First-principles data

## Fr3NaCd2F9 (P-3m1)
DFT (r2SCAN) results
magnetic polarization J: 0.042 T
Fermi-level spin polarization: -100 %

## C$_{4}$H$_{12}$Cu$_{3}$N$_{20}$ (#2)
r²SCAN+rVV10 results
magnetic polarization J: 0.088 T